Crystal & Symmetry & Theory & Remark & Formation energy from the elements [eV/atom] & experiment \\
\hline
Bi7O5F11 & C2, monoclinic & optB88-vdW & - & -2.22 & - \\
CuFePb & P4/nmm & PBEsol & - & 0.27 & - \\
vanadium oxide (VO2) & Imma, orthorhombic & r2SCAN+U & - & -2.43 & VO2 (P21/c): formation enthalpy -172 kcal/mol (298 K) \\
La6SiP2Se3 & C2/m, monoclinic & r2SCAN+rVV10 & - & -1.94 & - \\
Ti-Mo-Bi compound Ti4MoBi & C2/m, monoclinic & HSE06 & doubtful: it includes the strain energy of another functional's geometry & -0.16 & - \\
Mg2BaSeS2 & Immm, orthorhombic & LDA & - & -1.70 & - \\
Au-In-Bi compound Au2InBi2 & P6_3/mmc, hexagonal & PBEsol & - & -0.07 & - \\
Sn6Si3C & R3m, rhombohedral & PET-MAD-S 1.6 (machine-learned potential) & - & 0.42 & - \\
strontium calcium nickel carbide (Sr2Ca2Ni3C5) & C2/m, monoclinic & r²SCAN & - & -0.24 & - \\
Mo3CrC2N2 & P3m1, trigonal & PBEsol & - & -0.38 & - \\
PbRb2I2Br2 & I4/mmm, tetragonal & r2SCAN+rVV10 & - & -1.42 & - \\
KAcTe2O8 & C2/m & r²SCAN & - & -1.84 & - \\
Ag-Ni-Sn compound Ag2Ni3Sn2 & R-3m, rhombohedral & HSE06 & - & -0.08 & - \\
sodium aluminum phosphide (Na3AlP2) & Ibam, orthorhombic & HSE06 & - & -0.60 & - \\
Co-Ni-Pd compound Co2Ni5Pd4 & C2/m, monoclinic & r²SCAN & - & 0.03 & - \\
LiH3SO & C2/m, monoclinic & RPA@r2SCAN & - & -0.86 & - \\
Zr2Zn2Ga & P4/mbm & r²SCAN & - & -0.41 & - \\
rubidium potassium gold arsenide (RbK2Au3As2) & R-3m, rhombohedral & r2SCAN+rVV10 & - & -0.56 & - \\
Li-Ca-Ag compound Li2CaAg4 & I4/mmm, tetragonal & r²SCAN & - & -0.21 & - \\
CeI3Br & Cmcm, orthorhombic & r2SCAN+rVV10 & - & -1.33 & - \\
MgFeGaO4 & Imma & HSE06 & - & -2.15 & - \\
Mg4ZnS2Se3 & Imm2 & BEEF-vdW & - & -1.25 & - \\
silver copper neptunium oxide (AgCuNp2O8) & P-1, triclinic & r²SCAN & - & -2.11 & - \\
tetragonal TiSrO3 & - & r²SCAN & - & -3.45 & TiSrO3 (Pm-3m): formation enthalpy -1672.4 kJ/mol (298 K) \\
Ir4As3 & Pnma & r²SCAN & - & -0.08 & - \\
Th-Ni compound ThNi & Pnma, orthorhombic & r²SCAN & - & -0.39 & - \\
BaNi3P4O14 & P2_1/c, monoclinic & r2SCAN+U & - & -2.37 & - \\
beryllium zinc telluride (BeZn4Te5) & I-4m2, tetragonal & r²SCAN & - & -0.53 & - \\
Zn-Zr-Ti compound Zn2ZrTi & P4mm, tetragonal & PET-OMAD-S (machine-learned potential) & - & -0.16 & - \\
barium ruthenium phosphide (Ba3RuP3) & C2/m, monoclinic & r²SCAN & - & -0.88 & - \\
Y2AsTe & R-3m, rhombohedral & r²SCAN & - & -1.78 & - \\
cadmium sulfide (CdS) & Cmcm, orthorhombic & r²SCAN & doubtful: it includes the strain energy of another functional's geometry & -0.62 & CdS (P63mc): formation enthalpy -161.9 kJ/mol (single crystal, 298 K) \\